{"compound": "Ba2Sb", "space_group": "Pnma", "method": "r2SCAN+rVV10", "magnetisation μ0M [T]": 0.092, "spin polarisation P(EF) [%]": 44}
{"compound": "Ca5MgAu6", "space_group": "Immm", "method": "DFT (r2SCAN)", "electric field gradient Vzz at Mg [×10²¹ V/m²]": 0.33, "asymmetry parameter η of the Mg EFG tensor": 0.04, "magnitude of CQ(Mg) [MHz]": 1.58, "highest zero-field quadrupole resonance frequency of the Mg nuclei [MHz]": 0.473}
{"compound": "Sr2NiO3Cl", "space_group": "P4/nmm", "method": "r2SCAN+U", "absorption cross section per unit volume of a small sphere in water from 400 to 700 nm [μm²/μm³]": 9.7, "absorption cross section per unit volume of a small sphere in water from 700 to 1350 nm [μm²/μm³]": 13}
{"compound": "Ba2AgSb", "space_group": "Amm2", "method": "r2SCAN+rVV10", "product of resistivity and electron mean free path along the least favourable axis [×10⁻¹⁶ Ω m²]": 570}
{"compound": "rock-salt ScS", "space_group": "Fm-3m", "system": "neutral S vacancy, S-rich", "method": "DFT (r2SCAN)", "unrelaxed defect formation energy [eV]": 4.38, "Δμ_tot [μ_B]": 0.0}
{"compound": "CaNdAlO4", "space_group": "I4mm", "method": "hybrid DFT (HSE06)", "heat of formation [eV/atom]": -3.3}
{"compound": "Bi3(TeO6)(BO3)", "space_group": "P63", "system": "temp. 300 K", "method": "DFT (r2SCAN)", "κ_lat [W m-1 K-1]": 2.2, "phonon thermal conductivity of the isotopically pure crystal [W m-1 K-1]": 2.2, "lattice contribution to the thermal conductivity with 100 nm grains [W m-1 K-1]": 1.6, "phonon thermal diffusivity [mm²/s]": 0.98, "isochoric heat capacity per unit volume [MJ/(m³ K)]": 2.21, "heat-capacity-weighted relative anharmonic linewidth (% of phonon frequency)": 2.5}
{"compound": "Ba2Bi2CuZnF14", "space_group": "C2/c", "method": "r2SCAN+U", "avg. Bader charge (Ba) [e]": 1.76, "avg. Bader charge (Bi) [e]": 2.24, "avg. Bader charge (Cu) [e]": 1.42, "avg. Bader charge (Zn) [e]": 1.50, "avg. Bader charge (F) [e]": -0.78}